WMo3 (space group Fm-3m) | PET-MAD, by thermodynamic integration | melting point by a universal potential: 2467 K | heat of fusion by a universal potential: 182.8 kJ/mol | change of volume on melting by a universal potential: 4.8 %
Hf2CoGe2 (space group C2/m) | PET-OMat, by thermodynamic integration | melting point by a universal potential: 1667 K | heat of fusion by a universal potential: 135.5 kJ/mol | change of volume on melting by a universal potential: 6.2 %
tetragonal Nb3Si | PET-MAD, by thermodynamic integration | melting point by a universal potential: 2281 K | heat of fusion by a universal potential: 124.8 kJ/mol | change of volume on melting by a universal potential: 2.8 % [experimental value: melting point = 1980 °C (Ti3P type, incongruent (peritectic))]
hexagonal Sc2Al (space group P63/mmc, #194) | PET-OMat, by thermodynamic integration | melting point by a universal potential: 1485 K | heat of fusion by a universal potential: 56.4 kJ/mol | change of volume on melting by a universal potential: 4.1 %
tetragonal ZrFeAl4 (space group P4/mmm, #123) | PET-OMat, by thermodynamic integration | melting point by a universal potential: 1292 K | heat of fusion by a universal potential: 108.0 kJ/mol | change of volume on melting by a universal potential: 6.4 %
tetragonal NbPd4Pt4 (space group I4/mmm, #139) | PET-MAD, by thermodynamic integration | melting point by a universal potential: 1267 K | heat of fusion by a universal potential: 184.5 kJ/mol | change of volume on melting by a universal potential: 4.7 %
orthorhombic Sc3Ge (space group Pnma, #62) | PET-OMat, by thermodynamic integration | melting point by a universal potential: 1090 K | heat of fusion by a universal potential: 28.4 kJ/mol | change of volume on melting by a universal potential: -0.8 %